Calculated properties

r2SCAN+rVV10 run on MnGaSi (Pnma) finished: unit cell volume = 143.6 Å³, number of formula units Z = 4, volume per atom = 11.96 Å³